DFT results

Ag3Ga3SiSe8 [P-4] was studied in r²SCAN and r²SCAN+rVV10, where its high-frequency dielectric constant equals 7.08, its ε_0 − ε_∞ equals 2.61, its n equals 2.66, its birefringence δ equals 0.039, its R (below E_g) equals 0.206 and its electronic polarizability volume equals 59.3 Å³ per formula unit. Within r2SCAN, iron cobalt aluminum phosphide (Fe₄Co₈Al₃P) [R3̄m] is found to have a maximum local moment m_max of 3.02 μB, a magnetization of 1.42 T, an abs(P(E_F)) of 100 % and an energy by which FM order is favored over the best competing order of 106 meV per magnetic atom. AlSbO4 [P2/c] (on the lattice of AlVO4) was studied in r2SCAN, where its lowest q = 0 optical phonon frequency ν_opt (minus sign if imaginary) equals 190.1 cm⁻¹, its mean clamped-ion dielectric constant equals 3.583 and its direction-averaged n(0) equals 1.893. Within r²SCAN+rVV10, a SiO₂(100) [I4̄2d]/LaCuOSe(100) stack is found to have a shortest distance across the interface of 1.64 Å. Within HSE06, Na₂ZrSb₂Se₆ [C2/m] is found to have a calculated bandgap of 1.59 eV. Within r²SCAN with HSE06 band edges, O vacancy in Sr2Ca(BO3)2 [R-3m] (remark: further charges may be stable; The perfect crystal gains by a distortion that a defect or a carrier set off in another calculation, so it is probably unstable at 0 K, and these numbers are for the undistorted form) is found to have a number of unpaired spins in charge state +2 of 0.00, a number of unpaired spins in charge state +1 of 1 and a number of unpaired spins in charge state 0 of 0.00. Within r²SCAN+rVV10, cobalt gallium tin antimonide (CoGaSn₂Sb₃) [Cm] is found to have a mass per unit volume of 7.34 g cm⁻³, an energy above the lowest-energy combination of other phases of 118 meV per atom, a crystal binding energy relative to isolated atoms of 3.34 eV/atom and a DOS at E_F of 0.45 per eV per atom. Within r2SCAN, EuAs₂O₆ [P3̄1m] is found to have an atomic volume of 12.4 Å^3/atom. A neutral Cd vacancy (site 1 of 6) in Cd3ZnS4 [P3m1] (48-atom cell) was studied in DD-RSH-CAM, where its calculated maximum bandgap in the neighbourhood of the Fermi energy equals 1.831 eV and its calculated electronic gap between occupied and empty levels equals 0.000 eV. Within HSE06, TiTaW2 [F-43m] is found to have a K_0 of 238 GPa. Within r2SCAN, KNa2NpF6 [R3] is found to have a heat of formation of -3.38 eV/atom. Zn₃PAt₃ [Pm] was studied in r²SCAN+rVV10, where its energy separation between the two highest valence bands equals 0.06 eV. Within r2SCAN, La₃AgSiSe₇ [P6₃] is found to have a stiffness matrix element C11 of 93.6 GPa, a stiffness matrix element C12 of 32.5 GPa, a stiffness matrix element C13 of 39.7 GPa, a stiffness matrix element C33 of 97.4 GPa and a stiffness matrix element C44 of 28.2 GPa. barium strontium lead sulfide (Ba₂SrPbS₄) [Imma] was studied in r²SCAN+rVV10, where its electron effective mass for density of states calculations equals 0.52 m₀, its conduction-band effective DOS at 300 K equals 9.5e+18 per cm³, its energy separation to the next conduction band equals 0.12 eV, its m_h* equals 0.92 m₀, its hole DOS mass m_dh equals 1.8 m₀ and its valence band effective density of states N_v at 300 K equals 6.3e+19 per cm³. lanthanum nickel platinum boride (LaNiPt₃B) [P6/mmm] was studied in r2SCAN, where its stiffness matrix element C11 equals 306 GPa, its stiffness matrix element C12 equals 127 GPa, its stiffness matrix element C13 equals 122 GPa, its stiffness matrix element C33 equals 304 GPa and its stiffness matrix element C44 equals 61.0 GPa. P-type carriers in ZnV₂O₆ (zinc metavanadate) [P1̄] was studied in HSE06 + SOC, where its peak thermoelectric power factor per relaxation time at 300 K equals 9.6 ×10¹⁰ W/(m K² s), its peak thermoelectric power factor per relaxation time at 600 K equals 17 ×10¹⁰ W/(m K² s) and its peak thermoelectric power factor per relaxation time at 900 K equals 18 ×10¹⁰ W/(m K² s). Within PBEsol, La₂Y intermetallic [P6₃/mmc] is found to have a total magnetic moment per atom of 0.00 μB per atom. A Mn_Cu center in BaCuSF (barium copper sulfur fluoride) [P4/nmm] was studied in r²SCAN with HSE06 band edges, where its (+1/0) CTL above the VBM equals 2.16 eV, its (+1/0) CTL below the CBM equals 0.61 eV and its (0/-1) CTL above the VBM equals 2.44 eV. Zr₂NbRu intermetallic [P4/mmm] was studied in r2SCAN, where its stiffness matrix element C11 equals 254 GPa, its stiffness matrix element C12 equals 118 GPa, its stiffness matrix element C13 equals 105 GPa, its stiffness matrix element C33 equals 195 GPa, its stiffness matrix element C44 equals 68.0 GPa and its stiffness matrix element C66 equals 45.0 GPa. Ti₂Ru intermetallic [Cmcm] was studied in r2SCAN, where its stiffness matrix element C11 equals 337 GPa, its stiffness matrix element C12 equals 109 GPa, its stiffness matrix element C13 equals 89.1 GPa, its stiffness matrix element C22 equals 301 GPa, its stiffness matrix element C23 equals 127 GPa and its stiffness matrix element C33 equals 295 GPa. Within r2SCAN, bismuth titanium oxide (Bi₃TiO₇) [C222₁] is found to have a plasma frequency anisotropy ω_p,mid/ω_p,max along the principal axes of 0.72, a flat-surface solar absorptance of 79 %, a visible light transmittance of a film 10 nm thick of 81 %, a Q_LSP (−ε′/ε″) at 633 nm of 0.00, a power reflection coefficient at 633 nm of 17 % and a polarised reflectance contrast ΔR at 633 nm of 3 points. ytterbium copper tungsten oxide (YbCuW₂O₈) [P2/c] (absolute temperature 300 K) was studied in r2SCAN, where its lattice thermal conductivity along the a axis within a single 100 nm grain equals 2.4 W/m-K, its lattice contribution to the thermal conductivity along b within one grain of size 100 nm equals 0.88 W/m-K and its κ_L ∥ c (within one 100 nm grain) equals 1.6 W/m-K. Within r2SCAN, LaN [I4mm] is found to have a heat of formation of -1.53 eV/atom. In the lab, LaN (Fm-3m) shows a formation enthalpy of -71.5 kcal/mol (298 K). Al₂CS [I4̄2d] was studied in DD-r²SCANH, where its calculated bandgap equals 2.89 eV. Within r²SCAN+U, CsRbUCl6 [P-31c] is found to have a separation of the two highest valence bands in the VBM spin channel of 0.00 eV and a magnitude of the VBM offset between spin channels of 1.41 eV. A Ruᵢ center in germanium-I was studied in r²SCAN with HSE06 band edges (remark: further charges may be stable), where its number of unpaired spins in charge state -1 equals 1. Within r2SCAN, Ca₂Rh₃Au intermetallic [R3̄m] is found to have a calculated band gap including spin-orbit coupling of 0.00 eV. Rh₂S₃ (rhodium(III) sulfide) [Pbcn] (structure from r2SCAN relaxation) was studied in LC-ωPBE, where its calculated direct gap E_g^dir equals 5.43 eV. Measurements on it find a band gap of 0.8 eV (orthorhombic, thermal gap). Within r2SCAN, FeNi₅ intermetallic [C2/m] is found to have a plasma energy ħω_p of 6.12 eV, an rms Fermi velocity ⟨v_F²⟩^(1/2) of 4.41 ×10⁵ m/s, a resistivity–mean free path product (ρλ) of 8.19 ×10⁻¹⁶ Ω m², a minimum plasma frequency of 6.00 eV, a maximum plasma frequency of 6.21 eV and a resistivity–mean free path product along the best axis of 7.72 ×10⁻¹⁶ Ω m². Within r2SCAN, Hf₄V₃Mn₅ intermetallic [Amm2] is found to have a stiffness matrix element C11 of 211 GPa, a stiffness matrix element C12 of 44.6 GPa, a stiffness matrix element C13 of 64.1 GPa, a stiffness matrix element C22 of 248 GPa, a stiffness matrix element C23 of 49.3 GPa and a stiffness matrix element C33 of 218 GPa. Within r2SCAN, Ti3N2S [P63/mmc] is found to have an unscreened free-carrier plasma energy ħω_p of 3.04 eV, a smallest principal value of unscreened ħω_p of 2.86 eV, a lowest plasmon frequency of 13.08 eV, a Q_LSP (−ε′/ε″) at 633 nm of 1.4, a solar absorptivity of the opaque material of 29 % and a daylight transmission at 10 nm thickness of 37 %. Within r²SCAN+U, strontium manganese iridium oxide (Sr₂MnIrO₆) [I4/m] is found to have a total magnetic moment per atom of 0.00 μB per atom.